{"formula": "TaSiO4", "sg": "P-1", "xc": "r²SCAN", "formation energy [eV/atom]": -2.90}
{"formula": "Sr2NiTaO6", "sg": "Fm-3m", "xc": "r2SCAN+U", "formation energy [eV/atom]": -2.79}
{"formula": "K2EuSiSe5", "sg": "P21/c", "xc": "LAK", "formation energy [eV/atom]": -1.22}
{"formula": "CeThPu2N4", "sg": "P2/m", "xc": "r²SCAN", "formation energy [eV/atom]": -1.67}
{"formula": "Sc3Au2Ga", "sg": "P4/mmm", "xc": "r²SCAN", "formation energy [eV/atom]": -0.79}
{"formula": "VPt4S3Se7", "sg": "P3m1", "xc": "LDA", "remark": "doubtful: it includes the strain energy of another functional's geometry", "formation energy [eV/atom]": -0.46}
{"formula": "fluorite-type mercuric fluoride", "xc": "RPBE", "formation energy [eV/atom]": -1.21, "expt.": "formation enthalpy = -1.46 eV/atom (fluorite (C1), 298.15 K)"}
{"formula": "La2Cu4AuSn3", "sg": "P-4m2", "xc": "r²SCAN", "formation energy [eV/atom]": -0.50}